Computed values

| Crystal | Symmetry | System | Method | Remark | Result |
|---|---|---|---|---|---|
| KNaCdO$_{2}$ | C2/m | - | r2SCAN | - | splitting of the top two valence bands 0.02 eV |
| Ca$_{5}$Au$_{4}$Ge(1 0 1) surface | P4/mmm | 10.4 Å thick film | r²SCAN+SOC | - | DOS within ~0.2 eV of E$_{F}$ 0.506 states/eV per atom |
| ZrCuZn | P$\bar{6}$m2 | - | r2SCAN | - | average atomic basin volume of zirconium from Bader analysis 15.0 Å3; average atomic basin volume of copper from Bader analysis 16.3 Å3; average atomic basin volume of zinc from Bader analysis 16.3 Å3 |
| BaCaAmSbO$_{6}$ | C2/c | - | r2SCAN | - | energy above the convex hull 68 meV atom⁻¹; cohesive energy 5.29 eV/atom; D$_{calc}$ 7.15 g/cm^3; energy of formation including the spin-orbit interaction -2.706 eV/atom |
| AsOF | Pna2$_{1}$ | neutral V$_{\mathrm{F}}$ defect, supercell of 24 atoms | r²SCAN+D3(BJ) | - | average outward breathing displacement of the defect's nearest neighbours -0.161 angstrom; largest displacement magnitude among host-lattice atoms 0.270 angstrom |
| CrRh$_{3}$Ir$_{2}$ | P2$_{1}$/m | - | r2SCAN | - | Cr 3d orbital occupancy per atom 4.9; centre of gravity of the occupied Cr 3d states with respect to the Fermi energy -2.30 eV; Rh 4d orbital occupancy per atom 8.2; centre of gravity of the occupied Rh 4d states with respect to the Fermi energy -3.19 eV; Ir 5d orbital occupancy per atom 7.8; centre of gravity of the occupied Ir 5d states with respect to the Fermi energy -3.55 eV |
| trigonal CaMg$_{2}$Sb$_{2}$(0001)/rhombohedral ScCl$_{3}$(0001) stack | - | - | r²SCAN+rVV10 with HSE06 band edges | - | VBO (film relative to the substrate) 4.46 eV; CBO (film relative to the substrate) 0.48 eV |
| Ag$_{2}$MgAsS$_{4}$ | I$\bar{4}$ | - | HSE06 | - | calculated E$_{g}$ 0.1 eV |
| Ba$_{2}$LaBiO$_{6}$ | C2/m | N$_{\mathrm{O}}$ defect, 8j site at (0.04, 0.26, 0.31) | HSE06 | - | triple donor level (2+/3+) above E$_{v}$ 0.34 eV; triple donor level (2+/3+) below E$_{c}$ 3.16 eV; acceptor level (1-/0) above E$_{v}$ 2.02 eV; acceptor level (1-/0) below E$_{c}$ 1.48 eV |
| Ba$_{2}$HgS$_{3}$ | Pnma | - | r2SCAN | - | volume 28 Å3/atom |
| ordered Cr$_{2}$Ga$_{0.5}$Al$_{0.5}$C | P$\bar{6}$m2 | - | r2SCAN | - | r²SCAN fraction of the positive part of CTE(300 K) compensated by modes with γ$_{i}$ < 0 0.00 %; orientationally averaged coefficient of linear thermal expansion α$_{L}$ at 300 K from fully quasiharmonic r²SCAN calculations 10.7 10⁻⁶/K |
| La2ZnAl2 | C2/m | - | r2SCAN | - | elastic modulus c$_{11}$ 86.2 GPa; elastic modulus c$_{12}$ 39.2 GPa; elastic modulus c$_{13}$ 27.7 GPa; elastic modulus c$_{22}$ 104 GPa; elastic modulus c$_{23}$ 27.8 GPa; elastic modulus c$_{33}$ 96.8 GPa |
| Li2Sn(OH)6 | P21/c | holes | r²SCAN + SOC | The holes are so heavy that they may hop rather than move in bands, which the calculation assumes | S (900 K, doping 1e+18 cm⁻³) 839 μV/K; S (900 K, doping 1e+19 cm⁻³) 641 μV/K; S (900 K, doping 1e+20 cm⁻³) 443 μV/K; S (900 K, doping 1e+21 cm⁻³) 245 μV/K |
| LiMgInF$_{6}$ | P4$_{2}$nm | - | r2SCAN | - | energy above the convex hull 11 meV atom⁻¹; cohesive energy 4.46 eV/atom; D$_{calc}$ 4.10 g/cm^3 |
| interface between InNi and a-Al$_{2}$O$_{3}$ | - | - | r²SCAN with HSE06 band edges | a learned potential made the glass; doubtful | p-SBH 4.383 eV |
| Sc$_{2}$Ti$_{2}$O$_{5}$Se$_{2}$ | I4/mmm | - | r2SCAN | without LO-TO splitting | ω$_{max}$(Γ) 886 cm-1 |